First-principles data

Compound, Theory, Remark, Schottky barrier height for electrons [eV], Schottky barrier height for holes [eV]
TaNi3 (010) (Pmmn)/CdS (10-10) (P6_3mc) interface, r2SCAN+rVV10 with HSE06 band edges, this method failed a lab check: a barrier's change between two metals on one substrate, 0.19, 2.01